Calculated properties

| Crystal | Symmetry | Functional | Result |
|---|---|---|---|
| 2H-S2W | - | r2SCAN+D3(BJ) | unit cell volume 107.8 Å³; number of atoms in the cell 6 |
| BiLaSbY | Cm | PET-OMAD-S (machine-learned potential) | unit cell volume (Z = 2) 257.2 Å³ |
| Br2H6NP | C2/m | r2SCAN+D4 | unit cell volume (Z = 4) 608.0 Å³ |
| Sc2InN3 (scandium indium nitride) | Pmmm | PBEsol | unit cell volume 140.2 Å³; number of atoms in the cell 12 |
| CsBaP (cesium barium phosphide) | P4/nmm | PET-OMat-S+D3(BJ) (machine-learned potential) | unit cell volume (6 atoms) 252.0 Å³; volume per atom 42.00 Å³ |
| BeK2S4Si | P2/c | r2SCAN | unit cell volume 390.9 Å³; number of atoms in the cell 16 |
| 4H-ZnSe | P63mc | r2SCAN | unit cell volume 181.9 Å³; number of atoms in the cell 8 |
| Y4Hf3SnO14 (yttrium hafnium tin oxide) | R-3m | TPSS | unit cell volume (hexagonal axes) 860.7 Å³; number of formula units Z 3 |